Q: What does r²SCAN give for Pd5Pt (P4/mmm)?
A: The lowest optical phonon at the zone centre (negative if imaginary) is 61.78 cm⁻¹.

Task: estimate the GGA-PBEsol result for ordered Sc₀.₇₅Al₀.₂₅N (Pm-3m, cubic) (uniaxial strain ε = -0.75% along [001]).
Answer: lowest optical phonon at the zone centre (negative if imaginary) -31.39 cm⁻¹

Q: What does r²SCAN give for Ba₄PI₄Br (C2/m, monoclinic) ((100) plane strained biaxially by -1.6%)?
A: The lowest optical phonon at the zone centre (negative if imaginary) is 18.64 cm⁻¹, the mean electronic relative permittivity is 3.850 and the long-wavelength refractive index (mean over directions) is 1.962.

Task: estimate the r2SCAN+D3(BJ) result for Cu₂MoBr₆ (R-3, rhombohedral) ((0001) plane strained biaxially by -1.2%).
Answer: lowest optical phonon at the zone centre (negative if imaginary) 44.47 cm⁻¹

Task: estimate the r²SCAN result for YZrF₆ (Fm-3m, cubic) (uniaxial strain ε = +1.5% along [110]).
Answer: lowest optical phonon at the zone centre (negative if imaginary) 49.74 cm⁻¹

Task: estimate the HSE06 result for B2 ruthenium aluminide (Pm-3m, cubic) ((110) plane strained biaxially by +0.75%).
Answer: lowest optical phonon at the zone centre (negative if imaginary) 301.5 cm⁻¹

Q: What does r²SCAN give for Ga2NP (R3m) (+3% biaxial strain in the (0001) plane)?
A: The lowest optical phonon at the zone centre (negative if imaginary) is 72.28 cm⁻¹.

Q: What does r²SCAN give for CdHg2Zn2Se5 (Imm2)?
A: The lowest optical phonon at the zone centre (negative if imaginary) is 10.33 cm⁻¹, the mean lattice thermal conductivity at 300 K is 0.889 W/(m K) and the mean lattice thermal conductivity at 300 K with a single isotope of each element is 0.902 W/(m K).

Task: estimate the HSE06 result for zinc-blende CdTe (F-43m) (+1.5% shear strain between [001] and [110]).
Answer: lowest optical phonon at the zone centre (negative if imaginary) 135.7 cm⁻¹

Q: What does r²SCAN give for HfFeCoGa (F-43m, cubic)?
A: The lowest optical phonon at the zone centre (negative if imaginary) is 196.3 cm⁻¹.

Q: What does MACE-MPA-0 (machine-learned potential) give for Pt₃S (Cmcm, orthorhombic) (remark: doubtful: it relaxed to a cell whose proportions differ from the given one's by over 8%)?
A: The lowest optical phonon at the zone centre (negative if imaginary) is 37.95 cm⁻¹.

Task: estimate the CHGNet 0.3.0 (machine-learned potential) result for VPt (P21/m) (on the lattice of VNi).
Answer: lowest optical phonon at the zone centre (negative if imaginary) 62.19 cm⁻¹

Task: estimate the MACE-MPA-0 (machine-learned potential) result for C40 vanadium disilicide ((11-20) plane strained biaxially by +1%).
Answer: lowest optical phonon at the zone centre (negative if imaginary) 182.9 cm⁻¹

Q: What does MACE-MPA-0 (machine-learned potential) give for Li₅Ni (P-62m, hexagonal)?
A: The lowest optical phonon at the zone centre (negative if imaginary) is 120.5 cm⁻¹.

Task: estimate the Stillinger-Weber (force field) result for Cd₄HgSe₂Te₃ (Imm2, orthorhombic).
Answer: lowest optical phonon at the zone centre (negative if imaginary) 39.00 cm⁻¹

Task: estimate the HSE06 result for ordered ZnSe₀.₅Te₀.₅ (P3m1, trigonal).
Answer: lowest optical phonon at the zone centre (negative if imaginary) 28.77 cm⁻¹

Task: estimate the PET-OMat-S (machine-learned potential) result for Sr₂PdAl (R3m, rhombohedral).
Answer: lowest optical phonon at the zone centre (negative if imaginary) 73.44 cm⁻¹

Q: What does BEEF-vdW give for fluorite-type SrCl2 (Fm-3m)?
A: The lowest optical phonon at the zone centre (negative if imaginary) is 123.1 cm⁻¹.

Task: estimate the MACE-MPA-0 (machine-learned potential) result for Hf₃ZrN (Pm-3m, cubic).
Answer: lowest optical phonon at the zone centre (negative if imaginary) 68.12 cm⁻¹

Task: estimate the GGA-PBEsol result for PbCdSe₂ (R-3m, rhombohedral) (uniaxial strain ε = -1% along [0001]).
Answer: lowest optical phonon at the zone centre (negative if imaginary) 63.74 cm⁻¹, mean lattice thermal conductivity at 300 K 1.440 W/(m K), lattice thermal conductivity across the c axis at 300 K 1.356 W/(m K), lattice thermal conductivity along the c axis at 300 K 1.609 W/(m K) and mean lattice thermal conductivity at 300 K with a single isotope of each element 1.445 W/(m K)

Q: What does r²SCAN give for AgHfNbO₅ (C2/c, monoclinic)?
A: The lowest optical phonon at the zone centre (negative if imaginary) is -55.09 cm⁻¹, the mean electronic relative permittivity is 3.980 and the long-wavelength refractive index (mean over directions) is 1.995.

Task: estimate the HSE06+D3(BJ) result for IF3 (Cmc21) (at 2 GPa).
Answer: lowest optical phonon at the zone centre (negative if imaginary) 42.00 cm⁻¹

Q: What does HSE06 give for MnPd₅ (P-62m, hexagonal) (remark: not the ground state)?
A: The lowest optical phonon at the zone centre (negative if imaginary) is 90.69 cm⁻¹.

Task: estimate the r²SCAN result for NbPdPt (I4mm, tetragonal) (remark: doubtful: differences from other cells or methods may come from unequal k-meshes, smearings or other settings).
Answer: lowest optical phonon at the zone centre (negative if imaginary) 125.8 cm⁻¹